Simulation summary

With DFT (r2SCAN), we obtain for Ti3MnAl3Ge2 (P-62m) a principal component of the electric field gradient at the titanium site of -2.60 ×10²¹ V/m², a (Vxx − Vyy)/Vzz at the Ti site of 0.46, an unsigned quadrupole coupling constant (QCC) of Ti of 15.5 MHz, a highest zero-field quadrupole resonance frequency of the Ti nuclei of 3.25 MHz, a principal component of the electric field gradient at the manganese site of -0.70 ×10²¹ V/m² and a (Vxx − Vyy)/Vzz at the Mn site of 0.00.

With DFT (r2SCAN), we obtain for V4Co2Ir3 (C2/m) a principal component of the electric field gradient at the cobalt site of 2.80 ×10²¹ V/m², a (Vxx − Vyy)/Vzz at the Co site of 0.76, an unsigned quadrupole coupling constant (QCC) of Co of 28.5 MHz and a highest zero-field quadrupole resonance frequency of the Co nuclei of 5.72 MHz.